First-principles data

Ni3In2Te2 (R-3m) / r2SCAN / real relative permittivity (n² − k²) at 633 nm: 6.4 / imaginary part of the dielectric constant at a wavelength of 633 nm: 17
Ti4GeSiN2 (P-6m2) / r2SCAN / real relative permittivity (n² − k²) at 633 nm: 2.7 / imaginary part of the dielectric constant at a wavelength of 633 nm: 21